Calculated properties

Boltzmann transport at a constant relaxation time (r2SCAN's bands fitted to HSE06's, with spin-orbit coupling) run on ordered Mg0.5Cd0.5Sb2 [F222], temperature: 600, bands: hse06, doping: 19 finished: thermoelectric power from the band structure alone for 10¹⁹ electrons/cm³ at 600 K = -218 μV K⁻¹, electron conductivity effective mass at 600 K and a carrier concentration of 10¹⁹ cm⁻³ = 0.22 m_e, complexity factor at 600 K under 10¹⁹ cm⁻³ electron doping = 1.3, (S²σ)_max for electron doping (CRTA, τ = 10 fs, T = 600 K) = 9.8 μW/(cm K²), doping-optimised n-type power factor along the most favourable axis at 600 K for a 10 fs scattering time = 40.3 μW/(cm K²), n-type power factor anisotropy at 600 K (best-axis peak over worst-axis value at the same doping) = 1.9